monoclinic Ac4RhO7 [C2/m] by r²SCAN => E above hull 29 meV per atom, cohesion energy 6.41 eV atom⁻¹, DOS at the Fermi level 0.14 per eV per atom, bare Sommerfeld coefficient 3.8 mJ/(mol K²), mass per unit volume 9.15 g/cm3, ΔH_f (incl. SOC) -3.122 eV atom⁻¹
ScZr3O [Pm-3m] by r²SCAN => E above hull 147 meV per atom, cohesion energy 5.94 eV atom⁻¹, DOS at the Fermi level 1.02 per eV per atom, bare Sommerfeld coefficient 12.05 mJ/(mol K²), mass per unit volume 5.90 g/cm3
tetragonal MgCo2IrC [P4/mmm] by r²SCAN => E above hull 107 meV per atom, cohesion energy 5.23 eV atom⁻¹, DOS at the Fermi level 0.28 per eV per atom, bare Sommerfeld coefficient 3.30 mJ/(mol K²), mass per unit volume 9.70 g/cm3, ΔH_f (incl. SOC) -0.043 eV atom⁻¹
orthorhombic Mg6InGa6 [Immm] by r²SCAN => E above hull 103 meV per atom, cohesion energy 2.35 eV atom⁻¹, DOS at the Fermi level 0.39 per eV per atom, bare Sommerfeld coefficient 12.1 mJ/(mol K²), mass per unit volume 4.35 g/cm3
Ca3Cu2Zn [P4/mmm] by r²SCAN => E above hull 96 meV per atom, cohesion energy 2.64 eV atom⁻¹, DOS at the Fermi level 0.80 per eV per atom, bare Sommerfeld coefficient 11.40 mJ/(mol K²), mass per unit volume 3.79 g/cm3
hexagonal LaCo4B [P6/mmm] by r²SCAN => E above hull 96 meV per atom, cohesion energy 4.94 eV atom⁻¹, DOS at the Fermi level 0.56 per eV per atom, bare Sommerfeld coefficient 7.98 mJ/(mol K²), mass per unit volume 8.20 g/cm3
monoclinic PdTi2Se6 [C2/m] by r2SCAN+rVV10 => E above hull 123 meV per atom, cohesion energy 4.24 eV atom⁻¹, DOS at the Fermi level 0.26 per eV per atom, bare Sommerfeld coefficient 5.49 mJ/(mol K²), mass per unit volume 5.68 g/cm3
monoclinic La4AsNSe2 [P2/m] by r2SCAN+rVV10 => E above hull 89 meV per atom, cohesion energy 5.71 eV atom⁻¹, DOS at the Fermi level 0.37 per eV per atom, bare Sommerfeld coefficient 7.04 mJ/(mol K²), mass per unit volume 6.42 g/cm3
Zr5SiBi3 [P63/mcm] by r²SCAN => E above hull 9 meV per atom, cohesion energy 5.05 eV atom⁻¹, DOS at the Fermi level 0.46 per eV per atom, bare Sommerfeld coefficient 9.72 mJ/(mol K²), mass per unit volume 9.27 g/cm3, ΔH_f (incl. SOC) -0.573 eV atom⁻¹
orthorhombic La4GeAsN [Cmcm] by r2SCAN+rVV10 => E above hull 107 meV per atom, cohesion energy 5.33 eV atom⁻¹, DOS at the Fermi level 0.53 per eV per atom, bare Sommerfeld coefficient 8.82 mJ/(mol K²), mass per unit volume 6.30 g/cm3
hexagonal FeIrGa [P-62m] by r²SCAN => E above hull 83 meV per atom, cohesion energy 5.15 eV atom⁻¹, DOS at the Fermi level 0.36 per eV per atom, bare Sommerfeld coefficient 2.58 mJ/(mol K²), mass per unit volume 12.56 g/cm3, ΔH_f (incl. SOC) -0.267 eV atom⁻¹
monoclinic La6OsPt2Cl3 [C2/m] by r2SCAN+rVV10 => E above hull 0.0 meV per atom, cohesion energy 5.67 eV atom⁻¹, DOS at the Fermi level 0.64 per eV per atom, bare Sommerfeld coefficient 18.1 mJ/(mol K²), mass per unit volume 7.41 g/cm3, ΔH_f (incl. SOC) -1.471 eV atom⁻¹
orthorhombic Ca6PtAg [Amm2] by r²SCAN => E above hull 12 meV per atom, cohesion energy 3.03 eV atom⁻¹, DOS at the Fermi level 0.71 per eV per atom, bare Sommerfeld coefficient 13.36 mJ/(mol K²), mass per unit volume 3.47 g/cm3, ΔH_f (incl. SOC) -0.390 eV atom⁻¹
tetragonal ZrNb2N [P4/nmm] by r²SCAN => E above hull 50 meV per atom, cohesion energy 6.76 eV atom⁻¹, DOS at the Fermi level 0.52 per eV per atom, bare Sommerfeld coefficient 4.92 mJ/(mol K²), mass per unit volume 7.86 g/cm3
monoclinic NaCrO(PO4) [C2/c] by r2SCAN+U => E above hull 7 meV per atom, DOS at the Fermi level 0.04 per eV per atom, bare Sommerfeld coefficient 0.80 mJ/(mol K²), mass per unit volume 3.63 g/cm3
Sc2SeS [R3m] by r²SCAN => E above hull 39 meV per atom, cohesion energy 5.36 eV atom⁻¹, DOS at the Fermi level 0.14 per eV per atom, bare Sommerfeld coefficient 1.28 mJ/(mol K²), mass per unit volume 4.39 g/cm3